| Compound | Space group | Functional | Remark | Result |
|---|---|---|---|---|
| Bi2TaSbO8 | P2/c | r²SCAN | - | me* 1.13 m₀ |
| SrMg2In | P4/nmm | r²SCAN | - | reflection dip wavelength λ_dip 650 nm; reflectance R(λ_dip) 64 % |
| WMnB | Pmma | r²SCAN | - | magnetic moment per atom 0.00 μ_B/atom |
| amorphous Ta25.4Al4.5O70.1 | - | r²SCAN+rVV10 | a learned potential made the glass | electronic dielectric constant 4.01; static dielectric constant ε0 17.3 |